Computed values

compound	symmetry	functional	result
tetragonal LuSbO4	I41/amd, #141	PBEsol	conventional cell volume 338.8 Å³; number of atoms in the cell 24
La3SnN2	C2/m	HSE06	unit cell volume (Z = 4) 637.7 Å³